{"formula": "Ti2TaB4", "sg": "Imm2", "xc": "r2SCAN", "net magnetic moment [μB/formula unit]": 0.00}
{"formula": "ZnMoO4", "sg": "I-4", "xc": "r2SCAN", "net magnetic moment [μB/formula unit]": 0.00}
{"formula": "Be2Al", "sg": "P63/mmc", "xc": "r2SCAN", "net magnetic moment [μB/formula unit]": 0.00}
{"formula": "Sc2GaN3", "sg": "P63mc", "xc": "r2SCAN", "net magnetic moment [μB/formula unit]": 0.00}
{"formula": "AlAsO4", "sg": "Cmmm", "xc": "r²SCAN+rVV10", "net magnetic moment [μB/formula unit]": 0.00}
{"formula": "NdSH", "sg": "P4/nmm", "xc": "LDA (VWN)", "remark": "another spin order may be lower", "net magnetic moment [μB/formula unit]": 3.02}
{"formula": "Zr57O23", "sg": "P321", "xc": "r2SCAN", "net magnetic moment [μB/formula unit]": 0.00}
{"formula": "NaCuSnSe2", "sg": "P63mc", "xc": "HSE06", "net magnetic moment [μB/formula unit]": 0.00}
{"formula": "cubic Cs2NaFeCl6", "xc": "vdW-DF2", "remark": "in its own antiferromagnetic order", "net magnetic moment [μB/formula unit]": 0.00}
{"formula": "Eu3In2P4", "sg": "Pnnm", "xc": "BLYP", "net magnetic moment [μB/formula unit]": 20.87}
{"formula": "K3NaOs2O9", "sg": "P63/mmc", "xc": "r2SCAN", "net magnetic moment [μB/formula unit]": 0.00}
{"formula": "V2Tc", "sg": "P-3m1", "xc": "r2SCAN", "net magnetic moment [μB/formula unit]": 0.00}
{"formula": "scacchite (MnCl2)", "sg": "R-3m", "xc": "BLYP", "remark": "it relaxed far from the starting structure; in its own antiferromagnetic order", "net magnetic moment [μB/formula unit]": 0.00}
{"formula": "Sr6Co5O15", "sg": "R32", "xc": "r2SCAN", "remark": "the magnetic order is undecided", "net magnetic moment [μB/formula unit]": 3.00}
{"formula": "KGdF4", "sg": "Pnma", "xc": "r2SCAN", "net magnetic moment [μB/formula unit]": 7.00}
{"formula": "UCI", "sg": "C2/m", "xc": "r²SCAN+rVV10", "net magnetic moment [μB/formula unit]": 0.00}